DFT results

compound  symmetry  case  functional  remark  result
Au5Fe  P-62m  -  r²SCAN  -  saturation magnetisation μ_0M_s 0.38 T; spin polarization P at the Fermi energy -26 %
Ta5GeB2  I4/mcm  -  r²SCAN  -  phonon free energy at 50 K 48 meV/atom; phonon free energy at 100 K 46 meV/atom; phonon free energy at 200 K 32 meV/atom; phonon free energy at 298 K 10 meV/atom; phonon free energy at 600 K -98 meV/atom; phonon free energy at 1000 K -299 meV/atom
BeGeN2  Pna2_1  Be vacancy defect  HSE06  further charges may be stable  transition level ε(0/2+) measured from the VBM 0.91 eV; transition level ε(0/2+) measured down from the CBM 4.12 eV; transition level ε(-/0) measured from the VBM 1.09 eV; transition level ε(-/0) measured down from the CBM 3.94 eV; transition level ε(2-/-) measured from the VBM 1.71 eV; transition level ε(2-/-) measured down from the CBM 3.32 eV
ordered MgSnSe1.5Te0.5  Cm  (100)-plane biaxial strain: -2%  r²SCAN  -  frequency of the lowest Γ-point optical mode (negative values denote imaginary frequencies) 50.38 cm⁻¹
ordered La3SbSe1.5S0.5  C2  -  r²SCAN  without LO-TO splitting  highest-frequency Γ mode without LO–TO splitting 217 cm⁻¹
Zr3HfO  Pm-3m  (111) slab, terminated by a half-occupied layer of O, with HfZr3 beneath  r²SCAN  -  scalar surface stress ½ Tr f (positive if tensile) 0.9 N/m
Fe9W2Hf  R-3m  -  mBEEF  -  D(E) averaged from about 0.4 eV below to about 0.4 eV above EF 0.802 states/eV per atom; spin polarisation in the vicinity of the Fermi level -1.61 %; highest spin magnetic moment among all atomic sites 2.473 μ_B
Mg2ScO5B  Pbam  electrons as charge carriers  r2SCAN+SOC  -  thermoelectric power at 900 K and a carrier density of 1e+18 cm⁻³ -795 μV K⁻¹; thermoelectric power at 900 K and a carrier density of 1e+19 cm⁻³ -596 μV K⁻¹; thermoelectric power at 900 K and a carrier density of 1e+20 cm⁻³ -399 μV K⁻¹; thermoelectric power at 900 K and a carrier density of 1e+21 cm⁻³ -209 μV K⁻¹
Sr2ZnZrS5  Cmc21  -  r²SCAN  -  mean atoms-in-molecules (AIM) charge on Sr 1.55 e; mean atoms-in-molecules (AIM) charge on Zn 0.91 e; mean atoms-in-molecules (AIM) charge on Zr 2.22 e; mean atoms-in-molecules (AIM) charge on S -1.25 e
Ta2Cu3Li3S8  I222  -  r2SCAN shifted to the HSE06 gap  -  long-wavelength refractive index 2.26; clamped-ion dielectric permittivity ε(∞) 5.10; refractive index at 589 nm 2.39; zero-frequency electronic birefringence Δn(0) 0.228; Δn at 589 nm 0.275; νd 12
Y5AuTe4  I4/m  -  r2SCAN+rVV10  -  g(EF) 0.28 per eV per atom
ordered Sn0.5Ge2.5N4  F-43m  (001)-plane biaxial strain: -1.6%  HSE06  -  calculated lowest direct bandgap 3.259 eV
PdPtLa2Mg4  Amm2  -  r²SCAN  -  D(E) averaged from about 0.4 eV below to about 0.4 eV above EF 0.537 states/eV per atom
NaMnPuCl6  P-31c  -  r2SCAN+U+rVV10  -  electron DOS mass mde 21 m₀; effective DOS Nc (T = 300 K) 2.5e+21 cm⁻³; spacing of the two lowest conduction bands in the spin channel of the CBM 0.09 eV; density of states effective mass of holes 25 m₀; effective density of states in the valence band at 300 K 3.1e+21 cm⁻³; valence-band separation Ev1 − Ev2 within the VBM spin channel 0.06 eV
Ba2CuAu  Pmc21  -  r²SCAN  -  plasma frequency 2.40 eV; Fermi velocity vF (rms) 3.39 ×10⁵ m/s; resistivity–mean free path product (ρλ) 31.4 ×10⁻¹⁶ Ω m²; minimum unscreened plasma frequency 2.21 eV; maximum plasma frequency 2.60 eV; resistivity–mean free path product along the best axis 28.0 ×10⁻¹⁶ Ω m²
Ti4Cs18O17  P2_1/c  O interstitial  r²SCAN  may include the filling of a band  binding energy (BE) of one additional O atom 0.45 eV